Computed values

Task: estimate the vdW-DF-cx result for delta-WN.
Answer: cell volume V 20.43 Å³ and number of formula units Z 1

Q: What does PET-OMAD-S (machine-learned potential) give for HgWN2 in P63/mmc?
A: The cell volume V (8 atoms) is 105.6 Å³ and the volume per atom is 13.20 Å³.

Task: estimate the SevenNet-0 (machine-learned potential) result for YPd2Bi in Pm-3m.
Answer: cell volume V (16 atoms) 347.1 Å³

Task: estimate the r2SCAN+U result for YMnInO5 in P21/c.
Answer: cell volume V 376.3 Å³ and number of formula units Z 4